First-principles data

Rh4IrPt3 [C2/m]
functional: r2SCAN
bulk modulus: 291 GPa

orthorhombic MnVNbZr [Pmma], 2/2 superlattice
functional: PBEsol
volume: 16 Å3/atom

monoclinic In2CaSr2As4 [C2/m]
functional: HSE06
calculated bandgap energy: 0.9 eV

Ta2B2C [R-3m]
functional: r2SCAN with the coupling to phonons
electronic heat capacity coefficient γ_el (r2SCAN functional): 5.51 mJ/(mol K²)

LaScNi2Sn2 [P-3m1]
functional: r2SCAN
modulus of rigidity (G): 48.8 GPa
modulus of elasticity in tension: 124 GPa
transverse contraction ratio: 0.28
density: 7.12 g/cc
modulus of hydrostatic compression: 90.5 GPa
elastic anisotropy (universal index): 0.36

trigonal PtLaSbO6 [P312]
functional: r2SCAN
lowest optical phonon frequency at Γ (imaginary shown as negative): 119.2 1/cm
mean electronic dielectric constant ε_∞: 4.526
directionally averaged long-wavelength refractive index: 2.127
double refraction (n_e − n_o): -0.211

C8H4Br2O2 [C2/c]
functional: r2SCAN+rVV10 shifted to the HSE06 gap
direct absorption onset at α = 1 μm⁻¹: 4.99 eV
calculated onset energy in excess of the band gap E_g: 0.40 eV
direct absorption onset at α = 10 μm⁻¹: 5.07 eV
direct contribution to the absorption coefficient at 589 nm: 0.00 per μm
ideal solar cell efficiency η (thickness L = 0.5 μm, direct absorption): 0.0 %

cubic Zn4Pd4Sr3 [I-43m]
functional: r2SCAN
unscreened plasma energy of the conduction electrons: 3.77 eV
lowest plasmon frequency: 8.03 eV
−ε′/ε″ (633 nm): 0.71
absorptance averaged over the solar spectrum in the opaque limit: 37 %
daylight transmission at 10 nm thickness: 43 %
interband ε_2 averaged over 800–2500 nm: 36

monoclinic NbTe3 [P2_1/m]
functional: r2SCAN+rVV10
reflectance dip wavelength: 700 nm
reflectance at the dip minimum: 39 %

SiO2 (100) [P4_12_12]/Ca2SiO4 (100) [Pnma] interface
functional: r2SCAN+rVV10
minimum atom–atom distance between film and substrate: 1.65 Å

monoclinic NpBa2LiS6 [C2/m]
functional: r2SCAN+rVV10
maximum sphere-projected spin moment: 1.59 Bohr magnetons

rhombohedral MgSrSbI [R-3m]
functional: r2SCAN+rVV10
Bader partial charge averaged over Sr sites: 1.49 e
Bader partial charge averaged over Mg sites: 1.56 e
Bader partial charge averaged over Sb sites: -2.27 e
Bader partial charge averaged over I sites: -0.78 e